Q: What does r2SCAN give for the Ti-Nb-Al compound Ti2NbAl5 in No. 139?
A: The energy released on reaction with solid magnesium is 0.00 eV per Mg atom and the first-step mass gain due to Mg uptake is 0.0 %.